We ran PBEsol on tetragonal zirconium oxide sulfide in P4/nmm and found that its unit cell volume (Z = 2) is 80.55 Å³ and its volume per atom is 13.42 Å³.
When Ce2OsRhAs2O2 in P-4m2 is calculated with r2SCAN, the unit-cell volume (Z = 1) is 138.7 Å³ and the volume per atom is 17.34 Å³.
When SnGeSi2O8 in Imm2 is calculated with PBEsol, the volume of the conventional unit cell (24 atoms) is 224.1 Å³ and the volume per atom is 9.337 Å³.
When LaPd2Ga intermetallic in R-3m is calculated with SevenNet-l3i5 (machine-learned potential), the volume of the unit cell (hexagonal axes) is 252.7 Å³, the number of formula units Z is 3 and the volume per atom is 21.06 Å³.